{"formula": "NiSn2 intermetallic", "sg": "Fm-3m", "xc": "r2SCAN", "lattice constant a [Å]": 6.226}
{"formula": "SrMgNiH4 (strontium magnesium nickel hydride)", "sg": "P213", "xc": "r2SCAN", "magnetic moment [μB per atom]": 0.00}
{"formula": "AgZn14Ga intermetallic", "sg": "Amm2", "xc": "r2SCAN", "Fermi-level density of states [per eV per atom]": 0.21}
{"formula": "Pb3GeO5", "sg": "P21", "case": "holes", "xc": "HSE06 + SOC", "peak τ-scaled power factor σS²/τ at 300 K [×10¹⁰ W/(m K² s)]": 7.2, "peak τ-scaled power factor σS²/τ at 600 K [×10¹⁰ W/(m K² s)]": 16, "peak τ-scaled power factor σS²/τ at 900 K [×10¹⁰ W/(m K² s)]": 21}
{"formula": "Ta2Co intermetallic", "sg": "I4/mcm", "xc": "PBEsol + SOC", "ħω_p,a [eV]": 3.4, "c-axis plasma frequency [eV]": 3.3}
{"formula": "Sc3In3Ga2N8 (scandium indium gallium nitride)", "sg": "P2/m", "xc": "PBEsol", "ε_∞ (isotropic average)": 9.591, "static refractive index n(0) averaged over directions": 3.097}
{"formula": "Fe2Co2Pt3 intermetallic", "sg": "Cmmm", "xc": "r2SCAN", "DOS at E_F with SOC [per eV per atom]": 0.49, "cohesive energy including spin-orbit coupling [eV atom⁻¹]": 5.05}
{"formula": "MnSnGe2Br8", "sg": "P-1", "xc": "r2SCAN+U+rVV10 shifted to the HSE06 gap", "principal refractive index at 589 nm (47° from a)": 2.41, "refractive index n for 589 nm light polarised at 32° to the c axis": 2.43, "n(589 nm) at 35° from the b axis": 2.49}
{"formula": "La3Mo4O16F", "sg": "P-1", "case": "Cl_O defect, Wyck. 2i, x/a = 0.45, y/b = 0.83, z/c = 0.0", "xc": "HSE06", "(+/0) level relative to the valence band maximum [eV]": 3.72, "(+/0) level's depth below the conduction band minimum [eV]": 1.37}
{"formula": "SrPt3ZnB", "sg": "P6/mmm", "xc": "r2SCAN", "elongation of the Wulff shape": 1, "particle flatness (Wulff model)": 1.03, "proportion of the equilibrium particle surface occupied by the dominant facet type [%]": 43, "average surface energy γ_avg of the Wulff particle [J m⁻²]": 1.389, "E_form (5 nm NP) [eV atom⁻¹]": -0.633, "particle sphericity from the Wulff construction": 0.96}
{"formula": "SrIn2SnO6", "sg": "R-3", "xc": "r2SCAN", "root-mean-square displacement of Sr along one axis at 298 K [Å]": 0.092, "root-mean-square displacement of In along one axis at 298 K [Å]": 0.070, "root-mean-square displacement of Sn along one axis at 298 K [Å]": 0.066, "root-mean-square displacement of O along one axis at 298 K [Å]": 0.079}
{"formula": "YPtSn3 intermetallic", "sg": "Cmmm", "xc": "r2SCAN", "interband ε_2 averaged over 800–2500 nm": 27}